Calculated properties

r²SCAN run on Hf6SnSb (space group Pm-3) finished: energy of formation = -0.27 eV/atom
HSE06 + SOC run on tetragonal Ti2SrBaN4 (space group P4mm, #99) finished: undoped carriers of each sign (900 K) = 1.9e+15 per cm³
r2SCAN+rVV10 run on Na2U3Po6 (space group C2/m) finished: plasma frequency = 1.94 eV, rms Fermi velocity = 3.45 ×10⁵ m/s, resistivity times mean free path = 47.4 ×10⁻¹⁶ Ω m², lowest plasma frequency = 0.36 eV, highest plasma frequency = 2.37 eV, resistivity times mean free path along best axis = 31.9 ×10⁻¹⁶ Ω m²
MACE-MPA-0 (machine-learned potential) run on SnSiO4 (space group Pmma) finished: energy relative to the F-43m order = 13.18 meV/atom
MS-B86bl run on tetragonal Ni2RuW (space group P4/mmm, #123) finished: density of states within about 0.2 eV of the Fermi level = 0.737 states/eV per atom, energy relative to the I-4m2 structure = 11.07 meV/atom
HSE06 + SOC run on BaIr2B2 (space group I4/mmm) finished: undoped Seebeck coefficient (300 K) = 3 μV/K, undoped Seebeck coefficient (600 K) = 7 μV/K, undoped Seebeck coefficient (900 K) = 8 μV/K
GW (G0W0@r2SCAN) run on zinc-blende beryllium telluride finished: theoretical least direct gap = 5.07 eV, quasiparticle weight at valence top = 0.80, quasiparticle weight at conduction bottom = 0.81, theoretical band gap with spin-orbit coupling = 2.97 eV, theoretical least direct gap with spin-orbit coupling = 4.75 eV; vs observed: smallest direct gap = 4.1 eV (zinc blende, 300 K, optical reflection), band gap = 2.8 eV (indirect)
r²SCAN run on tetragonal PdCo8 (space group I4/mmm, #139) finished: reflectance (450 nm) = 61 %, reflectance (550 nm) = 64 %, reflectance (633 nm) = 65 %, reflectance (650 nm) = 65 %